First-principles data

* HfRh2Cu (P4/mmm, tetragonal): PET-OMat-S (machine-learned potential) lowest zone-center optical phonon frequency (negative if imaginary) 117.0 cm⁻¹